{"formula": "Sc3TiPt4", "sg": "I4/mmm", "xc": "r2SCAN", "volume of the unit cell [Å³]": 276.2, "number of atoms in the cell": 16, "volume per atom [Å³]": 17.26}
{"formula": "MgScCuZn", "sg": "P4/nmm", "xc": "r2SCAN", "unit cell volume [Å³]": 136.4, "number of atoms in the cell": 8}